Computed values

vdW-DF3-opt1 run on orthorhombic V₄C₃ (Cmmm) finished: conventional cell volume (Z = 2) = 136.5 Å³
DFT (PBEsol) run on trigonal NiPtCu (P3m1) finished: cell volume V (Z = 1) = 37.62 Å³, volume per atom = 12.54 Å³
DFT (r2SCAN) run on trigonal RbIrCdH₆ (P312) finished: volume of the unit cell = 127.4 Å³, number of formula units Z = 1, volume per atom = 14.15 Å³
DFT (r2SCAN) run on orthorhombic CaAuCdIn (Cmc2₁) finished: volume of the conventional unit cell (Z = 4) = 374.1 Å³
DFT (r2SCAN) run on spinel MgZr₂S₄ finished: unit-cell volume = 1211 Å³, number of atoms in the cell = 56, volume per atom = 21.62 Å³
r2SCANh run on monoclinic AcSiS₃ (P2₁/c) finished: cell volume = 498.6 Å³, number of formula units Z = 4
DFT (r2SCAN) run on orthorhombic Sr₂ZnSi₃ (Fmmm) finished: cell volume (48 atoms) = 1110 Å³
PBEsol+D3(BJ) run on Zn2SSe (Ima2) finished: cell volume V = 664.0 Å³, number of atoms in the cell = 32
DFT (PBEsol) run on tetragonal AgNi₂AlTe₄ (I4̄2m) finished: unit cell volume = 411.9 Å³, number of formula units Z = 2
DFT (PBE) run on tetragonal Lu₂FeGa₈ (P4/mmm) finished: unit cell volume (11 atoms) = 195.1 Å³, volume per atom = 17.74 Å³
PET-MAD-S 1.6 (machine-learned potential) run on SrGa2In2 (Imm2) finished: unit cell volume = 250.1 Å³, number of formula units Z = 2, volume per atom = 25.01 Å³
DFT (r2SCAN) run on tetragonal RuIr₃ (I4/mmm) finished: volume of the unit cell = 112.1 Å³, number of formula units Z = 2
r2SCAN+rVV10 run on wurtz-kesterite Ag₂CdSnS₄ finished: unit cell volume = 387.7 Å³, number of atoms in the cell = 16, volume per atom = 24.23 Å³
DFT (r2SCAN) run on SrB6 (Pm-3m) finished: cell volume V = 73.50 Å³, number of formula units Z = 1
DFT (PBEsol) run on triclinic TaMoCo₅Pt (P1) finished: cell volume V (Z = 3) = 289.0 Å³
EAM (force field) run on FeCoNi4 (C2/m) finished: unit cell volume = 132.6 Å³, number of formula units Z = 2
DFT (r2SCAN) run on rhombohedral LaRuPd₂Al₄ (R3̄m) finished: volume of the conventional unit cell (hexagonal axes) = 429.4 Å³, number of atoms in the cell = 24
r2SCAN+D3(BJ) run on HgI (P63mc) finished: unit cell volume = 153.6 Å³, number of atoms in the cell = 4
DFT (r2SCAN) run on tetragonal SmPtSi (I4₁md) finished: unit cell volume (12 atoms) = 255.8 Å³
DFT (PBE) run on L10 TiRh finished: volume of the unit cell = 29.96 Å³, number of formula units Z = 1, volume per atom = 14.98 Å³
DFT (PBE) run on cubic Laves phase LuCo₂ (Fd3̄m) finished: volume of the conventional unit cell (Z = 8) = 354.7 Å³, volume per atom = 14.78 Å³
DFT (PBEsol) run on Ag2HgSiSTe3 (Cm) finished: conventional cell volume = 449.6 Å³, number of atoms in the cell = 16, volume per atom = 28.10 Å³
DFT (r2SCAN) run on monoclinic SrPb₂Br₅Cl (Cm) finished: unit-cell volume (Z = 2) = 628.5 Å³
MACE-MPA-0+D3(BJ) (machine-learned potential) run on monoclinic Ga₆P₄SbAs (Cm) finished: unit cell volume (Z = 2) = 524.6 Å³